Formula & Symmetry & Method & Remark & Result \\
\hline
tetragonal CoCu₂Ba₂O₂S₂ & I4/mmm, tetragonal & LDA & other calculations of this phase find no net moment & net moment per formula unit 1.92 μB \\
orthorhombic Ni₄FeMn & Pmmm, orthorhombic & PBEsol & another spin order may be lower & magnetic moment 5.75 μB per formula unit \\
L12 FePd3 & Pm-3m & vdW-DF-cx & - & net magnetic moment 4.29 μB per formula unit \\
La2GeI2 & R-3m & r2SCAN+rVV10 & - & magnetic moment 0.00 μB/formula unit \\